Calculations on brucite Mg(OH)2 [P-3m1] with HSE06+D3 yield a computed Eg (direct) of 6.56 eV, a ρ of 2.51 g/cm3 and a decomposition energy (negative if stable) of -5 meV atom⁻¹. Experimentally, it has a density of 2.4 g/cm³ (brucite, synthetic).